| formula | space group | method | result |
|---|---|---|---|
| Pd₃Se₂ | No. 155 | r²SCAN | cell volume (hexagonal axes, 15 atoms) 283.6 Å³ |
| WIn₆O₁₂ | No. 148 | PET-OMat-S (machine-learned potential) | cell volume (hexagonal axes, 57 atoms) 733.1 Å³ |